Simulation summary

At the DFT-r2SCAN level, MnTi3Se6 in R-3 shows a unit cell volume (hexagonal axes) of 633.9 Å³ and a number of formula units Z of 3.

According to r²SCAN+D3(BJ), CaAsS3 in R-3 has a unit cell volume (hexagonal axes) of 741.3 Å³, a number of formula units Z of 6 and a volume per atom of 24.71 Å³.

At the r²SCAN+rVV10 level, FrPaBr6 in R-3m shows a unit cell volume (hexagonal axes, Z = 3) of 985.9 Å³ and a volume per atom of 41.08 Å³.

At the DFT-r2SCAN level, As₄Ru₆Sc in P-6m2 shows a unit cell volume of 165.3 Å³, a number of atoms in the cell of 11 and a volume per atom of 15.03 Å³.

According to DFT-HSE06, AuInPd₃Sn in P3m1 has a unit cell volume of 102.6 Å³ and a number of formula units Z of 1.

At the DFT (LDA) level, face-centered cubic gold shows a unit cell volume of 67.48 Å³ and a number of atoms in the cell of 4.

According to DFT (LDA), B19 IrMo in Pmma has a unit cell volume of 57.16 Å³ and a number of formula units Z of 2.

According to DFT-r2SCAN, ordered Zn₂In₀.₇₅Ga₁.₂₅O₅ in R3m has a unit cell volume (hexagonal axes) of 1241 Å³ and a number of atoms in the cell of 108.

According to DFT-r2SCAN, SbTiW₂ in P4₂/mmc has a unit cell volume (8 atoms) of 133.4 Å³.

At the DFT-r2SCAN level, CuNNi₃ in Pm-3m shows a unit cell volume of 50.70 Å³ and a number of formula units Z of 1.

At the SevenNet-0 (machine-learned potential) level, BeCdSe₃TeZn₂ in Pm shows a unit cell volume of 395.3 Å³, a number of atoms in the cell of 16 and a volume per atom of 24.71 Å³.

At the DFT-HSE06 level, BaSr₂Zn in I4/mmm shows a unit cell volume of 725.6 Å³ and a number of formula units Z of 4.

At the DFT (LDA) level, Hg₄S₂SeTe in C2/m shows a unit cell volume of 355.1 Å³ and a number of formula units Z of 2.

According to SevenNet-l3i5 (machine-learned potential), beta-zinc pyrophosphate has a unit cell volume (Z = 2) of 246.4 Å³ and a volume per atom of 11.20 Å³.

At the DFT-r2SCAN level, Ca₈SSeTe₆ in Pmm2 shows a unit cell volume of 596.3 Å³ and a number of formula units Z of 1.

According to MACE-MPA-0 (machine-learned potential), CrW₅ in C2/m has a unit cell volume (12 atoms) of 184.2 Å³.

At the DFT-PBE level, ordered Sn₀.₂₅Ge₀.₇₅F₂ in C2 shows a unit cell volume of 454.4 Å³ and a number of atoms in the cell of 24.

According to MEAM (force field), MoPd₄ in R-3m has a unit cell volume (hexagonal axes) of 223.2 Å³ and a number of formula units Z of 3.

At the DFT (LDA) level, ZrGeO₄ (zirconium germanate) in P-4m2 shows a unit cell volume of 60.94 Å³, a number of formula units Z of 1 and a volume per atom of 10.16 Å³.

According to PET-MAD-S 1.6 (machine-learned potential), ScGe in Cmcm has a unit cell volume (8 atoms) of 152.8 Å³ and a volume per atom of 19.10 Å³.

According to PET-MAD-S 1.6 (machine-learned potential), HfZrTiN3 in Fmm2 has a unit cell volume (Z = 4) of 270.2 Å³.

According to DFT-PBE, Ruddlesden–Popper Ba₃O₇Zr₂ has a unit cell volume (Z = 2) of 393.9 Å³.

At the DFT-r2SCAN level, Cu3PS4 in Pmn21 shows a unit cell volume (Z = 2) of 274.2 Å³ and a volume per atom of 17.14 Å³.

According to DFT (LDA), ordered AgAl₀.₅Ga₀.₅S₂ in I-4 has a unit cell volume of 324.8 Å³ and a number of atoms in the cell of 16.